Computed values

Crystal; Space group; Case; measured; Method; Remark; E_form [eV/atom]
monoclinic TaAmSr2O6; P21/c; -; -; r2SCAN; -; -3.26
orthorhombic Pb3BaS4; Cmmm; -; -; r2SCAN+rVV10; -; -1.10
tetragonal MgSrGe; P4/nmm; -; -; r2SCAN; -; -0.64
Co2Al2S5; Pm; -; -; r2SCAN+rVV10; -; -0.92
monoclinic HgSr2O2I2; C2/m; -; -; r2SCAN+rVV10; -; -2.01
orthorhombic Rh5TaHf2; Pbam; -; -; r2SCAN; -; -0.86
orthorhombic Ta2Ge; Pnma; -; -; r2SCAN; -; -0.38
tetragonal TiZn2O4; P4322; -; formation enthalpy -1649.8 kJ/mol, or -2.4427 eV/atom (tetragonal, 298 K); HSE06; -; -2.25
Pt2InSn; P63/mmc; -; -; r2SCAN; -; -0.46
hexagonal In3ZnRh2Mg3; P-62m; -; -; r2SCAN; -; -0.30
tetragonal MnO2; I4/m; -; MnO2 (phase not stated): formation enthalpy -519.7 kJ/mol (298 K); r2SCAN+U; -; -1.83
orthorhombic ZnIn2N; Cmcm; -; -; vdW-DF; doubtful: it includes the strain energy of another functional's geometry; 0.31
triclinic CrVP2O8; P1; -; -; r2SCAN+U; -; -2.46
monoclinic SiBiP; Cc; -; -; r2SCAN+rVV10; -; -0.07
ZrNb5; Cmmm; -; -; r2SCAN; -; 0.06
SrMnTaO5; C2/c; -; -; r2SCAN+U; -; -2.89
triclinic Cu6Pt5Ni3Co2; P1; P1 site ordering, fraction of unlike pairs = 59%; -; SevenNet-0 (machine-learned potential); -; -0.04
Mn2Mo3O8; P63mc; -; -; PBE+U; it relaxed far from the starting structure; -2.01
cubic Cr4MoNb; F-43m; -; -; r2SCAN; -; 0.24
orthorhombic ordered In0.5Al0.5N; Pna21; -; -; r2SCAN; -; -0.85
rhombohedral V3CrGaSe8; R3m; -; -; r2SCAN; -; -0.91
orthorhombic Ga2ZnY6; Immm; -; -; r2SCAN; -; -0.43
Ag2InTeSe4; I-4m2; -; -; r2SCAN; -; -0.24
Ag2In8Ga3; Cmmm; -; -; r2SCAN; -; 0.03
cubic AlGaNi; F-43m; -; -; r2SCAN; -; -0.40
hexagonal Os3PaB; P-6m2; -; -; r2SCAN+rVV10; -; -0.13
tetragonal GaZn7La2; P4mm; -; -; r2SCAN; -; -0.43
MoMnAs; P-43m; -; -; AM05; doubtful: it includes the strain energy of another functional's geometry; 0.02
HfSnS2Te2; P3m1; -; -; LDA; -; -0.73
tetragonal Zn6MoTi; P4/mmm; -; -; r2SCAN; -; -0.17
tetragonal CoMn2Hf3; P4/mmm; -; -; revTPSS; -; -0.27
Cd4SeO3; P-43m; -; -; PBEsol; -; -0.83